Al3Fe6Mn (P2_1/m) / r2SCAN / net magnetic moment: 17.78 μB per formula unit
BaNi2HfO6 (C2/m) / r2SCAN+U / net magnetic moment: 0.00 μB per formula unit